Computed values

With LDA, we obtain for the neutral point defect V_Hf (site 1 of 2) in HfMoN3Zr (P3m1) (supercell size: 48 atoms) a mean outward displacement of first-shell atoms from the defect site of 0.065 Å and a greatest distance moved by any host atom of 0.085 Å.
Calculations on Co6NbTi (P-6m2) with r2SCAN yield a lowest zone-center optical phonon frequency (negative if imaginary) of 142.9 cm^-1.
Calculations on AgTa3 (Pm-3m) with WC yield a ΔH_f of 0.27 eV atom⁻¹.
Calculations on AlMoSi (Fdd2) with r2SCAN yield a bulk modulus B of 190 GPa.